Computed values

Crystal  Space group  System  Functional  Remark  Result
Mn2CaF6  P-3m1, trigonal  start: HSE06  G0W0@HSE06  -  HSE06+G0W0 band gap 8.22 eV; minimum spin-conserving direct band gap (HSE06+G0W0) 8.23 eV; CBM spin splitting ΔE_CBM (G₀W₀/HSE06) 0.00 eV; valence band edge spin splitting (HSE06+G0W0) 0.00 eV
ordered Rb0.5Na0.5NpBr4  P-1, triclinic  -  HSE06  -  calculated electronic band gap 3.22 eV
YCd2SbO6  R3  -  r2SCAN  -  energy spacing of the two uppermost valence bands 0.00 eV
Cu2AgNi  I4/mmm, tetragonal  -  r²SCAN+rVV10  -  atomic volume 12.4 Å^3/atom
SrMn(SeO3)2  P21/c  -  r²SCAN+U shifted to the HSE06 gap  -  long-wavelength index of refraction 1.79; optical dielectric constant 3.19; n at 589 nm 1.82; birefringence in the long-wavelength limit 0.014; birefringence at 589 nm 0.015; Abbe's number 37
β-GaS  P6_3/mmc, hexagonal  H_{i}  HSE06  -  ε(1+/1-) − E_v 1.29 eV; E_c − ε(1+/1-) 1.11 eV
NaDySe2  R-3m  -  r²SCAN+rVV10  -  NN Dy–Se separation 2.86 Å; NN Na–Se separation 3.00 Å
L12 PdCu3  Pm-3m  -  r2SCAN  -  NN Pd–Cu separation 2.60 Å
Sr on BeTe(110)  -  -  r²SCAN with HSE06 band edges  this method failed a lab check: a barrier's change between two contacts on one III–V crystal; this method failed a lab check: a barrier's change between two nitrides or other such compounds on Si or Ge  electron injection barrier 1.04 eV; hole injection barrier 1.37 eV
GaCuSr2O3S  P4/nmm, tetragonal  (101) slab, top layer O, then Ga  r2SCAN  -  calculated surface electronic gap 0.13 eV
Al3AgAs2Te2  P-4m2, tetragonal  -  HSE06 with spin–orbit coupling  -  Seebeck coefficient S of the undoped material at 900 K -192 μV/K
Cu2ZnGa2S5  Cm  +2.4% biaxial strain in the (010) plane  HSE06  -  calculated electronic band gap 1.56 eV
film of Rb3AuO(110) on Sr2Ta2O7(010)  -  -  r²SCAN+rVV10  -  ideal work of separation 0.80 J/m²; d_min (film–substrate) 2.30 Å; interfacial dipole -2.07 eV
K2Ca2NpO6  C2/m  -  r²SCAN+U  -  K 3p orbital occupancy per atom 6.0; mean energy of the filled potassium 3p states measured from the valence band edge -12.29 eV; Np 6d orbital occupancy per atom 1.7; mean energy of the filled neptunium 6d states measured from the valence band edge -2.73 eV; Np 5f orbital occupancy per atom 3.5; mean energy of the filled neptunium 5f states measured from the valence band edge -1.08 eV
In3P2As  I-4m2, tetragonal  -  r2SCAN  -  atomic volume 26.6 Å^3/atom
Bi2Au4Ba3  C2/m, monoclinic  -  r²SCAN+rVV10  -  calculated E_g (with SOC) 0.00 eV
SnSr2  -  (001)-oriented film, about 10 Å thick, with Eu for the outermost Sr  HSE06  -  electron affinity 2.25 eV
film of Rh2P(100) on BaSrTi2O6(110) [perovskite (100)]  -  -  r²SCAN+rVV10  -  d_min (film–substrate) 2.10 Å; interfacial dipole -0.21 eV
Nb5Pt3O  P63/mcm  -  r2SCAN  -  real part of the dielectric constant at a wavelength of 633 nm 3.5; ε_2 at 633 nm 27
CuAu3  Pmmn, orthorhombic  Ni_{Au} (site 2 of 2), 1 in 24  r2SCAN  -  energy of substitution 0.36 eV
Pb3HgSe3Te  R3m, rhombohedral  at 4 GPa  r2SCAN  -  atomic volume 26.2 Å^3/atom
SnCaSr  Pnma, orthorhombic  La_{Ca}, in the growth that favours it most  r²SCAN with HSE06 band edges  -  ΔE_f(q = +1) with the Fermi energy at the VBM -0.37 eV; ΔE_f(q = 0) with the Fermi energy at the VBM 0.29 eV
Zn2Ru2La2C  C2/m, monoclinic  -  r2SCAN  -  unscreened free-electron (Drude) plasma energy 3.37 eV; lowest bare plasma energy over all polarisations 2.56 eV; lowest plasmon frequency 12.61 eV; percentage of solar radiation absorbed by an opaque slab 43 %; visible light transmittance of a 10 nm film 22 %; hyperbolic bandwidth 0.00 eV
Pt3Mn2Sr  P6/mmm, hexagonal  -  r2SCAN  -  Im ε_inter at ħω = 3 eV 12; Im ε_inter at ħω = 5 eV 5.4